DFT results

Task: estimate the PBE result for hexagonal HfIr3B4 in P63/m.
Answer: magnetic moment 0.00 μB per formula unit

Task: estimate the PBEsol result for tetragonal Cu6PdAl7Se14 in P-4m2.
Answer: total spin moment 0.00 μB per formula unit

Q: What does r2SCAN give for Ce2Ni5B4 in C2/m?
A: The total magnetic moment is 0.00 μB/formula unit.

Task: estimate the r²SCAN+rVV10 result for orthorhombic HgZn2Se3 in Imm2.
Answer: total magnetic moment 0.00 μB per formula unit

Task: estimate the HSEsol result for BiScO4 in P2/c.
Answer: magnetic moment per formula unit 0.00 μB

Q: What does PBEsol give for orthorhombic Ca2ErCu3 in Amm2 (remark: 4f moments left out)?
A: The total spin moment is 0.00 μB per formula unit.

Q: What does r2SCAN give for tetragonal magnesium gallium selenide in I-4?
A: The magnetic moment per formula unit is 0.00 μB.

Task: estimate the r2SCAN result for rhombohedral Cs4HgCdAsP in R3m.
Answer: total magnetization per formula unit 0.00 μB

Task: estimate the r2SCAN result for monoclinic Sr2HfSnO6 in P21/m.
Answer: magnetic moment 0.00 μB per formula unit

Q: What does optB88-vdW give for MnCo3PbGe3 in R3 (remark: another spin order may be lower)?
A: The magnetic moment per formula unit is 2.28 μB.

Task: estimate the r2SCAN result for tetragonal PrGeSi in I41md (remark: 4f moments left out).
Answer: net magnetic moment 0.00 μB per formula unit

Q: What does r²SCAN+D4 give for Ge4Te3S in R3m?
A: The net magnetic moment is 0.00 μB per formula unit.

Q: What does r²SCAN+U give for tetragonal K2CdFeO4 in I-4?
A: The M_tot is 0.00 μB per formula unit.

Task: estimate the r²SCAN+U result for monoclinic Tl2PuI2Br4 in C2/m.
Answer: magnetic moment 0.00 μB per formula unit

Q: What does r²SCAN+U+rVV10 give for monoclinic Rb2NaTiBr6 in C2/m?
A: The net moment per formula unit is 1.0 μB.

Task: estimate the r2SCAN result for cubic Rb4NaHg3F12 in Im-3m.
Answer: magnetic moment per formula unit 1.0 μB

Q: What does r2SCAN give for inverse spinel nickel ferrite in Imma?
A: The magnetic moment is 2.00 μB/formula unit.

Task: estimate the r2SCAN result for cubic U2Ru6B in Fm-3m.
Answer: total magnetic moment 0.00 μB per formula unit

Task: estimate the PBEsol+SOC result for cubic CrZn12 in Im-3 (remark: not the ground state).
Answer: total magnetic moment 2.62 μB per formula unit

Q: What does PBE0 give for trigonal BaPb2F6 in P-3m1?
A: The total spin moment is 0.00 μB/formula unit.

Task: estimate the HSE06+D3 result for monoclinic ZrTiSe4 in P2/m.
Answer: magnetic moment 0.00 μB/formula unit

Q: What does PBEsol+SOC give for cubic MnCu4In in F-43m?
A: The total magnetization per formula unit is 4.04 μB.

Q: What does r²SCAN+rVV10 give for monoclinic BiRu2O5 in P21/c?
A: The total magnetic moment is 0.47 μB/formula unit.

Q: What does LDA give for B2 platinum manganese?
A: The total magnetic moment per formula unit is 0.00 μB.

Task: estimate the r2SCAN result for tetragonal Ti4CrRh3 in P4/mmm.
Answer: magnetic moment 0.46 μB per formula unit

Q: What does r2SCAN give for monoclinic Hf3Zr2NbN6 in C2/m?
A: The magnetic moment is 0.00 μB/formula unit.

Task: estimate the r2SCAN result for tetragonal Ti3Mn2In in P4/mmm.
Answer: net moment 0.00 μB/formula unit

Q: What does PBEsol give for tetragonal calcium nickel nitride in P42/mmc?
A: The total spin moment is 0.00 μB per formula unit.

Task: estimate the TM result for TaIrCo4 in F-43m.
Answer: magnetic moment 6.03 μB per formula unit

Q: What does r²SCAN+D4 give for Ca3Cr2Si3O12 in Ia-3d (remark: in its own antiferromagnetic order)?
A: The magnetic moment per formula unit is 0.00 μB.

Q: What does r²SCAN+rVV10 give for orthorhombic Sn3SbTe2 in Pnma?
A: The total magnetic moment is 0.00 μB/formula unit.

Q: What does r²SCAN+rVV10 give for orthorhombic KBaZnAlTe4 in I222?
A: The magnetic moment is 0.00 μB per formula unit.